Calculated properties

monoclinic K2CePaSe4 (P2/m) / r²SCAN+rVV10 / electrons per atom (filled shells, Pa 5f): 1.9 / band centre from the Fermi level (filled shells, Pa 5f): -0.87 eV / electrons per atom (filled shells, Se 4p): 4.7 / band centre from the Fermi level (filled shells, Se 4p): -3.80 eV
trigonal CsHgScCl6 (P312) / r²SCAN+rVV10 / electrons per atom (filled shells, Cs 5p): 6.0 / band centre from the valence band top (filled shells, Cs 5p): -6.10 eV / electrons per atom (filled shells, Hg 5d): 10 / band centre from the valence band top (filled shells, Hg 5d): -4.95 eV / electrons per atom (filled shells, Sc 3d): 1.5 / electrons per atom (filled shells, Cl 3p): 5.6
orthorhombic La5Sn2Bi2 (Cmce) / r²SCAN+rVV10 / electrons per atom (filled shells, La 5d): 2.1 / band centre from the Fermi level (filled shells, La 5d): -1.86 eV / electrons per atom (filled shells, La 4f): 0.1 / band centre from the Fermi level (filled shells, La 4f): -1.50 eV / electrons per atom (filled shells, Sn 5s): 1.3 / band centre from the Fermi level (filled shells, Sn 5s): -7.12 eV
tetragonal PdSb2O4 (P4/ncc) / DFT (r2SCAN) / electrons per atom (filled shells, O 2p): 5.0 / band centre from the Fermi level (filled shells, O 2p): -5.41 eV
rhombohedral ZnSn(SO4)3 (R3c) / DFT (r2SCAN) / electrons per atom (filled shells, S 3p): 1.2 / band centre from the valence band top (filled shells, S 3p): -6.22 eV / electrons per atom (filled shells, O 2p): 4.9 / band centre from the valence band top (filled shells, O 2p): -2.98 eV
C15H14N2O5W (P21) / r²SCAN+rVV10 / electrons per atom (filled shells, C 2p): 2.6 / band centre from the valence band top (filled shells, C 2p): -5.31 eV / electrons per atom (filled shells, O 2p): 4.4 / band centre from the valence band top (filled shells, O 2p): -6.37 eV
orthorhombic Ni5Ga2Al (Cmmm) / DFT (r2SCAN) / electrons per atom (filled shells, Al 3p): 2.4 / band centre from the Fermi level (filled shells, Al 3p): -4.65 eV
rhombohedral Mg9Si5 (R32) / DFT (r2SCAN) / electrons per atom (filled shells, Si 3p): 4.3 / band centre from the valence band top (filled shells, Si 3p): -2.71 eV
tetragonal Cu4HfTe4 (I-42m) / r²SCAN+rVV10 / electrons per atom (filled shells, Cu 3d): 9.8 / band centre from the valence band top (filled shells, Cu 3d): -2.46 eV / electrons per atom (filled shells, Hf 5d): 3.2 / band centre from the valence band top (filled shells, Hf 5d): -2.88 eV / electrons per atom (filled shells, Te 5s): 1.8 / band centre from the valence band top (filled shells, Te 5s): -11.67 eV
Bi5O2S5 (C2/m) / DFT (r2SCAN) / electrons per atom (filled shells, S 3p): 4.6 / band centre from the Fermi level (filled shells, S 3p): -3.70 eV
tetragonal Ti3Mn2Ru (P4/mmm) / DFT (r2SCAN) / electrons per atom (filled shells, Ti 3d): 2.9 / band centre from the Fermi level (filled shells, Ti 3d): -1.97 eV / electrons per atom (filled shells, Mn 3d): 5.9 / band centre from the Fermi level (filled shells, Mn 3d): -1.94 eV / electrons per atom (filled shells, Ru 4d): 7.4 / band centre from the Fermi level (filled shells, Ru 4d): -2.82 eV
orthorhombic Ca3Cu2Zn2Si4 (Immm) / DFT (r2SCAN) / electrons per atom (filled shells, Cu 3d): 9.7 / band centre from the Fermi level (filled shells, Cu 3d): -3.43 eV / electrons per atom (filled shells, Zn 3d): 9.9 / band centre from the Fermi level (filled shells, Zn 3d): -7.63 eV / electrons per atom (filled shells, Si 3p): 3.8 / band centre from the Fermi level (filled shells, Si 3p): -2.70 eV
tetragonal La8Si5Sb (I-4) / DFT (r2SCAN) / electrons per atom (filled shells, Sb 5s): 1.5 / band centre from the Fermi level (filled shells, Sb 5s): -9.33 eV / electrons per atom (filled shells, Sb 5p): 3.6 / band centre from the Fermi level (filled shells, Sb 5p): -2.57 eV
tetragonal La2Rh2Cd (P4/mbm) / DFT (r2SCAN) / electrons per atom (filled shells, Cd 4d): 9.9 / band centre from the Fermi level (filled shells, Cd 4d): -8.89 eV
C14 LuMg2 (P63/mmc) / DFT (r2SCAN) / electrons per atom (filled shells, Lu 5d): 2.4 / band centre from the Fermi level (filled shells, Lu 5d): -1.34 eV / electrons per atom (filled shells, Lu 4f): 14 / band centre from the Fermi level (filled shells, Lu 4f): -5.61 eV
orthorhombic CsCdZnF6 (Imma) / DFT (r2SCAN) / electrons per atom (filled shells, Cs 5p): 6.0 / band centre from the Fermi level (filled shells, Cs 5p): -5.08 eV / electrons per atom (filled shells, Cd 4d): 9.9 / band centre from the Fermi level (filled shells, Cd 4d): -5.23 eV / electrons per atom (filled shells, Zn 3d): 9.7 / band centre from the Fermi level (filled shells, Zn 3d): -4.39 eV
triclinic C12H6F2N2O2 (P-1) / r²SCAN+rVV10 / electrons per atom (filled shells, N 2p): 3.5 / band centre from the valence band top (filled shells, N 2p): -5.10 eV / electrons per atom (filled shells, F 2p): 5.0 / band centre from the valence band top (filled shells, F 2p): -6.76 eV
orthorhombic Ag4Bi2O5 (Pnna) / DFT (r2SCAN) / electrons per atom (filled shells, O 2p): 5.0 / band centre from the valence band top (filled shells, O 2p): -3.12 eV
monoclinic Ta5W11 (Pm) / DFT (r2SCAN) / electrons per atom (filled shells, Ta 5d): 4.0 / band centre from the Fermi level (filled shells, Ta 5d): -2.27 eV / electrons per atom (filled shells, W 5d): 4.9 / band centre from the Fermi level (filled shells, W 5d): -2.53 eV
orthorhombic Ba2Tb2Mn4O11 (Ibam) / r²SCAN+U / electrons per atom (filled shells, Ba 5p): 5.9 / band centre from the valence band top (filled shells, Ba 5p): -11.42 eV / electrons per atom (filled shells, Tb 5d): 1.2 / band centre from the valence band top (filled shells, Tb 5d): -3.65 eV / electrons per atom (filled shells, Mn 3d): 4.9 / band centre from the valence band top (filled shells, Mn 3d): -3.82 eV
Ta2Nb10RhAu3 (Pmmm) / DFT (r2SCAN) / electrons per atom (filled shells, Ta 5d): 4.0 / band centre from the Fermi level (filled shells, Ta 5d): -2.24 eV / electrons per atom (filled shells, Nb 4d): 4.3 / band centre from the Fermi level (filled shells, Nb 4d): -2.13 eV / electrons per atom (filled shells, Rh 4d): 8.1 / band centre from the Fermi level (filled shells, Rh 4d): -3.31 eV
LaIn2GaI6 (R3) / r²SCAN+rVV10 / electrons per atom (filled shells, Ga 4s): 1.9 / band centre from the valence band top (filled shells, Ga 4s): -3.63 eV / electrons per atom (filled shells, Ga 4p): 1.1 / electrons per atom (filled shells, I 5p): 5.2 / band centre from the valence band top (filled shells, I 5p): -2.14 eV
monoclinic La6FeRh2 (P2_1/c) / DFT (r2SCAN) / electrons per atom (filled shells, La 5d): 2.2 / band centre from the Fermi level (filled shells, La 5d): -1.65 eV / electrons per atom (filled shells, La 4f): 0.2 / band centre from the Fermi level (filled shells, La 4f): -1.58 eV / electrons per atom (filled shells, Fe 3d): 7.0 / band centre from the Fermi level (filled shells, Fe 3d): -1.36 eV
orthorhombic Zr6MoRh5 (Cmmm) / DFT (r2SCAN) / electrons per atom (filled shells, Zr 4d): 2.9 / band centre from the Fermi level (filled shells, Zr 4d): -2.87 eV / electrons per atom (filled shells, Mo 4d): 5.6 / band centre from the Fermi level (filled shells, Mo 4d): -1.85 eV / electrons per atom (filled shells, Rh 4d): 8.3 / band centre from the Fermi level (filled shells, Rh 4d): -3.27 eV